Computed values

* orthorhombic Ba2SiO4 (Pnma): HSE06 calculated Eg^dir 6.42 eV, calculated energy gap including spin-orbit interaction 6.42 eV
* Pt2CuZn5 (I4/mmm): r2SCAN DOS at the Fermi level 0.30 per eV per atom
* PbSi7C2Ge6 (Imm2), -0.8% uniaxial strain along [001]: HSE06 calculated E_gap 0.00 eV
* Ta2RuFe3 (P63/mmc): PBEsol+DMFT largest long-lived d-shell local moment in the paramagnetic state 0.711 Bohr magnetons, largest instantaneous d-shell magnetic moment 1.975 Bohr magnetons